compound	space group	method	result
LuH2Br	R-3m	r²SCAN+rVV10	unit cell volume (hexagonal axes, 24 atoms) 349.2 Å³; volume per atom 14.55 Å³
La2AsBr2	P-3m1	rev-vdW-DF2	unit cell volume 161.1 Å³; number of atoms in the cell 5
β-HgS	F-43m	r²SCAN+D3(BJ)	volume of the conventional unit cell (Z = 4) 206.2 Å³
Cu2HgGeSSe3	Cm	OFR2	unit cell volume (16 atoms) 352.2 Å³; volume per atom 22.01 Å³